DFT results

optB88-vdW run on cubic perovskite CaSnO3 [Pm-3m] finished: conventional cell volume (5 atoms) = 67.89 Å³
WC run on Sr2AuCd3 [Imm2] finished: conventional cell volume = 322.3 Å³, number of atoms in the cell = 12, volume per atom = 26.86 Å³
r²SCAN+rVV10 run on AgISb [P1̄] finished: conventional cell volume (6 atoms) = 190.8 Å³, volume per atom = 31.80 Å³
MACE-MPA-0 (machine-learned potential) run on zinc oxide (ZnO) finished: conventional cell volume = 49.66 Å³, number of formula units Z = 2, volume per atom = 12.42 Å³